| Compound | Space group | Case | Method | Result |
|---|---|---|---|---|
| Pd12Fe3W | P4/mmm | - | r2SCAN | formation energy -0.11 eV/atom |
| Mg2Rh2Al | I4/mmm | (001) surface | r2SCAN | work function 2.73 eV |
| PtTa | P4/mmm | - | r2SCAN | field gradient's asymmetry (Ta) 0.00 |
| cubic Fe(110) deposited on monoclinic Ta2O5(100) | - | - | r2SCAN+rVV10 | shortest distance across 1.92 Å; interface dipole -0.22 eV |
| Pd3IrLa2Ge4 | P-4m2 | - | r2SCAN | states at the Fermi level per eV per atom of its element (La 5d) 0.68; states at the Fermi level per eV per atom of its element (La 4f) 0.081; states at the Fermi level per eV per atom of its element (Ir 5d) 0.93; states at the Fermi level per eV per atom of its element (Pd 4d) 0.28; states at the Fermi level per eV per atom of its element (Ge 4s) 0.043; states at the Fermi level per eV per atom of its element (Ge 4p) 0.38 |
| MoSeS | P-3m1 | fluorine on the selenium site (F_Se) | HSE06 | transition level above valence band (+1/0) 0.29 eV; transition level below conduction band (+1/0) 1.00 eV |
| AgAuEr | I4mm | - | PBEsol | formation energy -0.60 eV/atom |
| BaB6 | Pm-3m | - | LAK | calculated least direct gap 0.32 eV |
| Ir5VTi6 | Cmmm | - | r2SCAN | magnetic moment 0.00 μB/atom |
| IrBaF6 | R-3 | - | r2SCAN | energy above hull 0.0 meV/atom; cohesive energy 4.53 eV/atom; density 6.43 g/cm³; formation energy with spin-orbit coupling -2.754 eV/atom |
| Al2Ni15La2 | R-3m | - | r2SCAN | magnetic moment 0.30 μB/atom |
| Al2Si4O12 | P-1 | - | r2SCAN and r2SCAN+rVV10 | static dielectric constant 4.7 |